Computed values

Formula; Symmetry; Method; Result
AlIr; Pm, no. 6; rMS-RPBEl; unit cell volume (Z = 4) 114.1 Å³
Br6Li3Lu; R3, no. 146; DFT (r2SCAN); "unit cell volume (hexagonal axes, 30 atoms) 767.8 Å³; volume per atom 25.59 Å³"
Ir2Ni; P-3m1, no. 164; PET-OMat-S (machine-learned potential); unit cell volume (3 atoms) 40.37 Å³
Ag2Pt; P-3m1, no. 164; DFT-PBEsol; "unit cell volume 47.57 Å³; number of atoms in the cell 3"
rock-salt tin monotelluride; -; DFT-PBE; "unit cell volume (8 atoms) 267.8 Å³; volume per atom 33.47 Å³"
Na2SrSnI6; R3; DFT-PBEsol; "unit cell volume (hexagonal axes) 1203 Å³; number of formula units Z 3"
InPu; P4/mmm, no. 123; DFT-PBEsol; unit cell volume (2 atoms) 47.70 Å³
CaO2 (calcium dioxide); C2/c, no. 15; WC; "unit cell volume 146.4 Å³; number of formula units Z 4"